r²SCAN + spin-orbit coupling gives conduction electrons in rhombohedral BaSn(BO3)2 (R-3) a Seebeck coefficient at 900 K (doping 1e+18 per cm³) of -612 μV/K, a Seebeck coefficient at 900 K (doping 1e+19 per cm³) of -415 μV/K, a Seebeck coefficient at 900 K (doping 1e+20 per cm³) of -227 μV/K and a Seebeck coefficient at 900 K (doping 1e+21 per cm³) of -82 μV/K.

r²SCAN + spin-orbit coupling gives conduction electrons in monoclinic LaAs2P3 (P2_1/m) (remark: The undoped crystal's own electrons and holes change the coefficient by 10 μV/K or more up to 10²⁰ per cm³ at 300 K, up to 10²⁰ at 600 K and up to 10²⁰ at 900 K, and the second set's often at heavier doping and lower temperature too. Those values, of which some even have their sign reversed, hang on the overlap, and on giving electrons and holes the same relaxation time. r2SCAN can close a real gap. HSE06 gives these bands a gap of 0.09 eV) a Seebeck coefficient at 900 K (doping 1e+20 per cm³) of -44 μV/K and a Seebeck coefficient at 900 K (doping 1e+21 per cm³) of -86 μV/K.

HSE06 + spin-orbit coupling predicts that conduction electrons in cubic In7AlAs8 (F-43m) has a Seebeck coefficient at 900 K (doping 1e+18 per cm³) of -255 μV/K and a Seebeck coefficient at 900 K (doping 1e+19 per cm³) of -113 μV/K.

r²SCAN + spin-orbit coupling predicts that holes in trigonal FeSn2(CN)6 (P-3) has a Seebeck coefficient at 900 K (doping 1e+18 per cm³) of 826 μV/K, a Seebeck coefficient at 900 K (doping 1e+19 per cm³) of 627 μV/K, a Seebeck coefficient at 900 K (doping 1e+20 per cm³) of 429 μV/K and a Seebeck coefficient at 900 K (doping 1e+21 per cm³) of 234 μV/K.

HSE06 + spin-orbit coupling predicts that holes in orthorhombic YAl2N3 (Cmc2_1) has a Seebeck coefficient at 900 K (doping 1e+18 per cm³) of 759 μV/K, a Seebeck coefficient at 900 K (doping 1e+19 per cm³) of 561 μV/K, a Seebeck coefficient at 900 K (doping 1e+20 per cm³) of 366 μV/K and a Seebeck coefficient at 900 K (doping 1e+21 per cm³) of 193 μV/K.

r²SCAN + spin-orbit coupling predicts that holes in trigonal SbS (P-3m1) (remark: The undoped crystal's own electrons and holes change the coefficient by 10 μV/K or more up to 10²⁰ per cm³ at 300 K, up to 10²⁰ at 600 K and up to 10²⁰ at 900 K, and the second set's often at heavier doping and lower temperature too. Those values, of which some even have their sign reversed, hang on the gap, and on giving electrons and holes the same relaxation time. r2SCAN usually makes a gap too narrow. HSE06 gives these bands a gap of 0.05 eV) has a Seebeck coefficient at 900 K (doping 1e+18 per cm³) of -23 μV/K, a Seebeck coefficient at 900 K (doping 1e+19 per cm³) of -21 μV/K, a Seebeck coefficient at 900 K (doping 1e+20 per cm³) of 4 μV/K and a Seebeck coefficient at 900 K (doping 1e+21 per cm³) of 56 μV/K.

HSE06 + spin-orbit coupling gives holes in BaMgF4 (Cmcm) (remark: The holes are so heavy that they may hop rather than move in bands, which the calculation assumes) a Seebeck coefficient at 900 K (doping 1e+18 per cm³) of 930 μV/K, a Seebeck coefficient at 900 K (doping 1e+19 per cm³) of 732 μV/K, a Seebeck coefficient at 900 K (doping 1e+20 per cm³) of 534 μV/K and a Seebeck coefficient at 900 K (doping 1e+21 per cm³) of 337 μV/K.

HSE06 + spin-orbit coupling gives conduction electrons in orthorhombic K2Ni3S4 (Fddd) a Seebeck coefficient at 900 K (doping 1e+18 per cm³) of -763 μV/K, a Seebeck coefficient at 900 K (doping 1e+19 per cm³) of -564 μV/K, a Seebeck coefficient at 900 K (doping 1e+20 per cm³) of -366 μV/K and a Seebeck coefficient at 900 K (doping 1e+21 per cm³) of -167 μV/K.

HSE06 + spin-orbit coupling predicts that holes in trigonal lanthanum gallium silicate (La3Ga5SiO14) (P3) (remark: The holes are so heavy that they may hop rather than move in bands, which the calculation assumes) has a Seebeck coefficient at 900 K (doping 1e+18 per cm³) of 850 μV/K, a Seebeck coefficient at 900 K (doping 1e+19 per cm³) of 652 μV/K, a Seebeck coefficient at 900 K (doping 1e+20 per cm³) of 453 μV/K and a Seebeck coefficient at 900 K (doping 1e+21 per cm³) of 256 μV/K.

r²SCAN + spin-orbit coupling gives holes in hexagonal AlRhO3 (P6_3/mmc) (remark: The holes are so heavy that they may hop rather than move in bands, which the calculation assumes) a Seebeck coefficient at 900 K (doping 1e+18 per cm³) of 914 μV/K, a Seebeck coefficient at 900 K (doping 1e+19 per cm³) of 715 μV/K, a Seebeck coefficient at 900 K (doping 1e+20 per cm³) of 517 μV/K and a Seebeck coefficient at 900 K (doping 1e+21 per cm³) of 318 μV/K.

HSE06 + spin-orbit coupling predicts that electrons in Ag2HfAs2O6 (C2/m) has a Seebeck coefficient at 900 K (doping 1e+18 per cm³) of -570 μV/K, a Seebeck coefficient at 900 K (doping 1e+19 per cm³) of -373 μV/K, a Seebeck coefficient at 900 K (doping 1e+20 per cm³) of -188 μV/K and a Seebeck coefficient at 900 K (doping 1e+21 per cm³) of -70 μV/K.

r²SCAN + spin-orbit coupling predicts that holes in Ba2SrB2S6 (C2/m) has a Seebeck coefficient at 900 K (doping 1e+18 per cm³) of 708 μV/K, a Seebeck coefficient at 900 K (doping 1e+19 per cm³) of 510 μV/K, a Seebeck coefficient at 900 K (doping 1e+20 per cm³) of 313 μV/K and a Seebeck coefficient at 900 K (doping 1e+21 per cm³) of 130 μV/K.

HSE06 + spin-orbit coupling predicts that holes in monoclinic MgB12C2 has a Seebeck coefficient at 900 K (doping 1e+18 per cm³) of 737 μV/K, a Seebeck coefficient at 900 K (doping 1e+19 per cm³) of 539 μV/K, a Seebeck coefficient at 900 K (doping 1e+20 per cm³) of 342 μV/K and a Seebeck coefficient at 900 K (doping 1e+21 per cm³) of 161 μV/K.

r²SCAN + spin-orbit coupling gives conduction electrons in orthorhombic Ga2Te2S (Imm2) a Seebeck coefficient at 900 K (doping 1e+18 per cm³) of -655 μV/K, a Seebeck coefficient at 900 K (doping 1e+19 per cm³) of -458 μV/K, a Seebeck coefficient at 900 K (doping 1e+20 per cm³) of -274 μV/K and a Seebeck coefficient at 900 K (doping 1e+21 per cm³) of -133 μV/K.

HSE06 + spin-orbit coupling predicts that holes in trigonal Mg2Al2Se5 (P-3m1) has a Seebeck coefficient at 900 K (doping 1e+18 per cm³) of 657 μV/K, a Seebeck coefficient at 900 K (doping 1e+19 per cm³) of 460 μV/K, a Seebeck coefficient at 900 K (doping 1e+20 per cm³) of 275 μV/K and a Seebeck coefficient at 900 K (doping 1e+21 per cm³) of 136 μV/K.

r²SCAN + spin-orbit coupling predicts that holes in monoclinic CaTe2O5 (P2_1/c) (remark: The holes are so heavy that they may hop rather than move in bands, which the calculation assumes) has a Seebeck coefficient at 900 K (doping 1e+18 per cm³) of 796 μV/K, a Seebeck coefficient at 900 K (doping 1e+19 per cm³) of 598 μV/K, a Seebeck coefficient at 900 K (doping 1e+20 per cm³) of 399 μV/K and a Seebeck coefficient at 900 K (doping 1e+21 per cm³) of 204 μV/K.

r²SCAN + spin-orbit coupling gives conduction electrons in C11b molybdenum disilicide (remark: The undoped crystal's own electrons and holes change the coefficient by 10 μV/K or more up to 10²¹ per cm³ at 300 K, up to 10²¹ at 600 K and up to 10²¹ at 900 K, and the second set's often at heavier doping and lower temperature too. Those values hang on the overlap, and on giving electrons and holes the same relaxation time. HSE06 gives these bands no gap) a Seebeck coefficient at 900 K (doping 1e+18 per cm³) of 0 μV/K, a Seebeck coefficient at 900 K (doping 1e+19 per cm³) of 0 μV/K, a Seebeck coefficient at 900 K (doping 1e+20 per cm³) of 0 μV/K and a Seebeck coefficient at 900 K (doping 1e+21 per cm³) of -8 μV/K.

HSE06 + spin-orbit coupling gives electrons in HgInPSe (R3m) a Seebeck coefficient at 900 K (doping 1e+18 per cm³) of -264 μV/K and a Seebeck coefficient at 900 K (doping 1e+19 per cm³) of -129 μV/K.

r²SCAN + spin-orbit coupling predicts that holes in rhombohedral TlNdSe2 (R-3m) has a Seebeck coefficient at 900 K (doping 1e+18 per cm³) of 486 μV/K, a Seebeck coefficient at 900 K (doping 1e+19 per cm³) of 292 μV/K and a Seebeck coefficient at 900 K (doping 1e+20 per cm³) of 128 μV/K.

HSE06 + spin-orbit coupling predicts that conduction electrons in triclinic C2H5KN3O4PS (P-1) has a Seebeck coefficient at 900 K (doping 1e+18 per cm³) of -741 μV/K, a Seebeck coefficient at 900 K (doping 1e+19 per cm³) of -543 μV/K, a Seebeck coefficient at 900 K (doping 1e+20 per cm³) of -344 μV/K and a Seebeck coefficient at 900 K (doping 1e+21 per cm³) of -135 μV/K.

r²SCAN + spin-orbit coupling predicts that conduction electrons in cubic In2Sn2O7 (Fd-3m) has a Seebeck coefficient at 900 K (doping 1e+18 per cm³) of -422 μV/K, a Seebeck coefficient at 900 K (doping 1e+19 per cm³) of -233 μV/K and a Seebeck coefficient at 900 K (doping 1e+20 per cm³) of -84 μV/K.

HSE06 + spin-orbit coupling predicts that conduction electrons in orthorhombic Ba2La2O5 (Pnma) has a Seebeck coefficient at 900 K (doping 1e+18 per cm³) of -551 μV/K, a Seebeck coefficient at 900 K (doping 1e+19 per cm³) of -354 μV/K and a Seebeck coefficient at 900 K (doping 1e+20 per cm³) of -169 μV/K.

HSE06 + spin-orbit coupling gives conduction electrons in cubic HgCd3S4 (P-43m) a Seebeck coefficient at 900 K (doping 1e+18 per cm³) of -397 μV/K, a Seebeck coefficient at 900 K (doping 1e+19 per cm³) of -209 μV/K and a Seebeck coefficient at 900 K (doping 1e+20 per cm³) of -74 μV/K.

HSE06 + spin-orbit coupling predicts that holes in orthorhombic Sr2BiAlS5 (Cmc2_1) has a Seebeck coefficient at 900 K (doping 1e+18 per cm³) of 721 μV/K, a Seebeck coefficient at 900 K (doping 1e+19 per cm³) of 523 μV/K, a Seebeck coefficient at 900 K (doping 1e+20 per cm³) of 325 μV/K and a Seebeck coefficient at 900 K (doping 1e+21 per cm³) of 134 μV/K.